Computed values

## PdNiSn (P4/nmm)
HISS results
remark: without LO-TO splitting
top zone-centre optical mode: 249 1/cm